First-principles data

With r2SCAN+rVV10, we obtain for C3H8NNaO6S in #14 an electron effective mass along [001] of 7.4 m_0 and a conduction-band effective mass along the bc-plane normal of 32 m_0.
With DFT-r2SCAN, we obtain for O7 P2 Pd1 Sr1 in #74 a me*[100] of 3.3 m_0 and an electron effective mass along [001] of 4.3 m_0.
Calculations on C16H13ClO2S in #2 with r2SCAN+rVV10 yield a [011]-direction electron mass of 3.7 m_0, an electron effective mass along a direction 16° from [110] of 18 m_0 and an electron effective mass along a direction 14° from [1−11] of 37 m_0.
Calculations on Fe1 O8 Pa1 V2 in #8 with r2SCAN+U yield a me*[010] of 4.6 m_0, a conduction-band effective mass along the bc-plane normal of 5.3 m_0 and an electron effective mass along [001] of 15 m_0.
Calculations on C10H7F2MnO2 in #2 with r2SCAN+rVV10 yield an electron effective mass along a direction 9° from [11−1] of 1.4 m_0, an electron effective mass along a direction 13° from [1−10] of 9.9 m_0 and an electron effective mass along a direction 14° from [111] of 22 m_0.
With r2SCAN+U, we obtain for Ac1 Ca1 Cr2 O8 in #119 an electron effective mass along [001] of 1.6 m_0.
Calculations on Ca2 Fe1 Mo1 O6 in #12 with r2SCAN+U yield an electron eff. mass (18° off the (100) normal) of 1.2 m_0, a me*[010] of 1.7 m_0 and an effective electron mass at 18° to the c direction of 3.4 m_0.
With DFT-r2SCAN, we obtain for Ac2 As1 H3 in #12 a me*[010] of 0.24 m_0, an electron effective mass along a direction 28° from the reciprocal axis c* of 0.36 m_0 and an electron effective mass along a direction 9° from [10−1] of 2.9 m_0.
With r2SCAN+rVV10, we obtain for KTbS2 in R-3m a me* in the ab plane of 0.49 m_0 and an electron effective mass along [001] of 0.71 m_0.
With DFT-r2SCAN, we obtain for Ca1 F6 Nb1 in #2 an effective electron mass at 18° to the c direction of 6.0 m_0, an electron effective mass at 12° from the normal to the ac plane of 6.1 m_0 and an effective electron mass at 15° to the a direction of 6.4 m_0.